Calculated properties

Q: What does r2SCAN give for Ag2ZnSiO4 (Pc, No. 7) (biaxial ε_∥ = +1.5%, (010) plane)?
A: The maximum first-shell bond length around silver is 2.530 Å.